Task: estimate the PBEsol result for Cl₆Cs₂LiTi [#164].
Answer: volume of the unit cell (Z = 1) 266.4 Å³ and volume per atom 26.64 Å³

Q: What does PBEsol give for TaNb3N4 [P-6m2]?
A: The volume of the unit cell is 83.48 Å³ and the number of formula units Z is 1.

Task: estimate the rigid-ion Morse (force field) result for Al₂O₆SrZr [#155].
Answer: volume of the unit cell (hexagonal axes, Z = 3) 311.9 Å³

Task: estimate the PBE result for AlB₄Sb₅ [#160].
Answer: volume of the unit cell (hexagonal axes, Z = 3) 612.5 Å³ and volume per atom 20.42 Å³

Q: What does r2SCAN+D3(BJ) give for CO [#62] (remark: doubtful: two programs disagree under rVV10)?
A: The volume of the unit cell is 166.6 Å³ and the number of formula units Z is 4.

Task: estimate the r2SCAN+D3(BJ) result for ClI₃Sn [#186].
Answer: volume of the unit cell (Z = 2) 444.5 Å³ and volume per atom 44.45 Å³

Task: estimate the Stillinger-Weber (force field) result for HgSeTeZn [#115].
Answer: volume of the unit cell 223.6 Å³ and number of atoms in the cell 8

Task: estimate the PBEsol result for HfO₈Si₂Zr [#6].
Answer: volume of the unit cell 203.4 Å³ and number of formula units Z 1

Task: estimate the GFN1-xTB (tight binding) result for Al₃GaP₃Sb [#25].
Answer: volume of the unit cell 179.9 Å³, number of formula units Z 1 and volume per atom 22.48 Å³

Task: estimate the r2SCAN+rVV10 result for Sn2ZrS4Se2 [P3m1].
Answer: volume of the unit cell 215.1 Å³, number of formula units Z 1 and volume per atom 23.90 Å³

Task: estimate the r2SCAN result for InS₆Y₃ [#146].
Answer: volume of the unit cell (hexagonal axes, 30 atoms) 739.2 Å³

Task: estimate the r2SCAN result for AuK [#198].
Answer: volume of the unit cell (8 atoms) 252.1 Å³ and volume per atom 31.51 Å³

Task: estimate the PBEsol result for chalcopyrite As₂CdSn.
Answer: volume of the unit cell (Z = 4) 448.3 Å³

Q: What does MACE-MPA-0 (machine-learned potential) give for Cd₂HfO₄ [#55]?
A: The volume of the unit cell (Z = 2) is 190.3 Å³.

Q: What does HSE06 give for AlCu₃Ti₂W₁₀ [#42]?
A: The volume of the unit cell (Z = 4) is 958.6 Å³.

Q: What does r2SCAN give for MgPd4Au4 [I4/mmm]?
A: The volume of the unit cell (18 atoms) is 290.2 Å³.

Task: estimate the EAM (force field) result for AlMo₃ [#166].
Answer: volume of the unit cell (hexagonal axes) 192.7 Å³ and number of atoms in the cell 12

Q: What does PET-MAD-S 1.6 (machine-learned potential) give for Rh₄YZnZr₂ [#166]?
A: The volume of the unit cell (hexagonal axes, 24 atoms) is 409.7 Å³.

Q: What does r2SCAN+rVV10 give for KNdTe₂ [#166]?
A: The volume of the unit cell (hexagonal axes, Z = 3) is 444.5 Å³.

Task: estimate the MACE-MPA-0+D3(BJ) (machine-learned potential) result for Al₃PSb₂ [#119].
Answer: volume of the unit cell (Z = 2) 306.6 Å³ and volume per atom 25.55 Å³

Task: estimate the LDA result for D022 Al₃Nb [#139].
Answer: volume of the unit cell 122.1 Å³, number of atoms in the cell 8 and volume per atom 15.26 Å³

Task: estimate the optB88-vdW result for AsNb [#187].
Answer: volume of the unit cell (2 atoms) 36.15 Å³

Q: What does LDA give for Al2PAs [R3m]?
A: The volume of the unit cell (hexagonal axes) is 253.6 Å³, the number of formula units Z is 3 and the volume per atom is 21.14 Å³.

Task: estimate the r2SCAN result for Pt₅SiY₃ [#74].
Answer: volume of the unit cell 679.7 Å³ and number of formula units Z 4

Task: estimate the r2SCAN result for GeTa [#65].
Answer: volume of the unit cell (8 atoms) 145.5 Å³

Task: estimate the PBE result for N₄ThY₃ [#166].
Answer: volume of the unit cell (hexagonal axes) 371.0 Å³, number of atoms in the cell 24 and volume per atom 15.46 Å³

Q: What does r2SCAN give for rutile HfO₂?
A: The volume of the unit cell is 74.38 Å³ and the number of formula units Z is 2.

Task: estimate the optB86b-vdW result for B₉BaLiO₁₅ [#167].
Answer: volume of the unit cell (hexagonal axes) 1797 Å³ and number of formula units Z 6

Task: estimate the vdW-DF3-opt2 result for As₄BrNaO₆ [#160].
Answer: volume of the unit cell (hexagonal axes) 637.2 Å³ and number of formula units Z 3

Task: estimate the r2SCAN+rVV10 result for C₆H₄F₈N₂P₄ [#2].
Answer: volume of the unit cell 628.8 Å³, number of atoms in the cell 48 and volume per atom 13.10 Å³

Task: estimate the r2SCAN+D3(BJ) result for S₅Sn₄Te₃ [#156].
Answer: volume of the unit cell 315.2 Å³ and number of formula units Z 1

Q: What does PBEsol give for Ta3Co3Ge2Si [P-62m]?
A: The volume of the unit cell is 121.4 Å³ and the number of formula units Z is 1.